DFT results

Cd3Hg2Se5 (I-4m2, no. 119) | PET-OMat-S (machine-learned potential) | unit-cell volume (20 atoms): 605.6 Å³